First-principles data

1. Cs2SnBiAs (Ima2): DFT-r2SCAN conventional cell volume 917.0 Å³, number of atoms in the cell 20, volume per atom 45.85 Å³
2. Zn2Cd2SSeTe2 (Amm2): MACE-MPA-0+D3(BJ) (machine-learned potential) unit cell volume 441.2 Å³, number of formula units Z 2
3. WAsS (R-3m): r²SCAN+rVV10 unit cell volume (hexagonal axes) 333.7 Å³, number of formula units Z 6
4. Tl2BaPtO4 (No. 119): DFT-r2SCAN unit cell volume (Z = 2) 283.2 Å³
5. hexagonal Na3Bi (P63/mmc): SevenNet-l3i5 (machine-learned potential) unit-cell volume (8 atoms) 254.1 Å³, volume per atom 31.77 Å³
6. Ti3MnAu8 (No. 71): MACE-MPA-0 (machine-learned potential) unit cell volume (Z = 2) 412.0 Å³
7. AlLuTa2O8 (P2): DFT-PBEsol cell volume V 135.3 Å³, number of formula units Z 1
8. Hf2Co2Zn (No. 127): DFT-r2SCAN cell volume (10 atoms) 152.8 Å³, volume per atom 15.28 Å³
9. SnO2 (No. 20): DFT-PBE volume of the conventional unit cell (24 atoms) 563.6 Å³
10. TlICl4 (No. 66): DFT-r2SCAN unit cell volume 952.1 Å³, number of formula units Z 4
11. Hg2Cd2STe3 (No. 47): MACE-MPA-0 (machine-learned potential) volume of the conventional unit cell 220.7 Å³, number of formula units Z 1
12. Ca2CoPtN (No. 123): DFT-HSE06 unit-cell volume (Z = 1) 86.87 Å³
13. Tl3SI (No. 12): rev-vdW-DF2 unit cell volume (20 atoms) 679.2 Å³, volume per atom 33.96 Å³
14. CoBiO3 (Pm-3m): DFT (LDA) (remark: doubtful) unit cell volume 52.91 Å³, number of formula units Z 1
15. MgSn2P2 (No. 36): DFT-PBEsol cell volume 476.7 Å³, number of atoms in the cell 20
16. C12H16Cl2AuN4O2 (No. 2): r²SCAN+D4 conventional cell volume 373.2 Å³, number of atoms in the cell 37
17. Mn4Ni3Pd (Im-3m): DFT (LDA) unit-cell volume (16 atoms) 186.8 Å³, volume per atom 11.68 Å³
18. KYZnCl6 (No. 149): BEEF-vdW conventional cell volume 270.2 Å³, number of formula units Z 1
19. WMo3S8 (Imm2): PBE+D3(BJ) volume of the unit cell 415.3 Å³, number of formula units Z 2
20. half-Heusler LiAlGe: DFT-PBEsol unit-cell volume (12 atoms) 211.3 Å³
21. KAlH4 (No. 123): DFT-r2SCAN unit cell volume 70.80 Å³, number of formula units Z 1
22. ordered Cs0.5K0.5Fe2S3 (No. 38): DFT-r2SCAN conventional cell volume 594.0 Å³, number of atoms in the cell 24
23. Ti6SiN4 (Cmcm): DFT-r2SCAN unit cell volume (44 atoms) 488.0 Å³, volume per atom 11.09 Å³
24. LaLuV2O8 (No. 119): DFT-r2SCAN unit-cell volume 335.9 Å³, number of atoms in the cell 24
25. RhZn4 (No. 87): DFT-r2SCAN cell volume 136.1 Å³, number of formula units Z 2, volume per atom 13.61 Å³
26. Cs3In2PuBr9 (No. 12): r²SCAN+U volume of the unit cell 1200 Å³, number of formula units Z 2
27. Ca2Sn (I4/mmm): DFT-r2SCAN unit cell volume (Z = 2) 183.7 Å³, volume per atom 30.62 Å³
28. KNaLiAs (No. 186): DFT-r2SCAN volume of the conventional unit cell (Z = 2) 220.0 Å³
29. Ni4Sn3In (No. 8): SG4 unit cell volume 268.9 Å³, number of formula units Z 2
30. TaReS4 (No. 187): PBE+D3(BJ) unit cell volume (6 atoms) 107.5 Å³
31. LiCdBi (No. 216): DFT-r2SCAN volume of the conventional unit cell 322.1 Å³, number of atoms in the cell 12, volume per atom 26.84 Å³
32. ordered InAs0.5Sb0.5 (No. 123): PET-MAD-S 1.6 (machine-learned potential) cell volume 102.5 Å³, number of atoms in the cell 4, volume per atom 25.64 Å³